With MACE-MPA-0 (machine-learned potential), we obtain for Ba2SrSn3O9 (P4/mmm) a unit cell volume of 215.8 Å³ and a number of atoms in the cell of 15.
With GGA-PBEsol, we obtain for Pb2HfZrO6 (I4mm) a unit cell volume of 285.1 Å³, a number of atoms in the cell of 20 and a volume per atom of 14.26 Å³.
Calculations on InGe₂SbTe₅ (P3m1, No. 156) with r²SCAN+rVV10 yield a unit cell volume of 267.6 Å³ and a number of atoms in the cell of 9.
Calculations on AlH₂Cl (C2/m, No. 12) with r²SCAN+D4 yield a unit cell volume of 333.6 Å³, a number of formula units Z of 4 and a volume per atom of 20.85 Å³.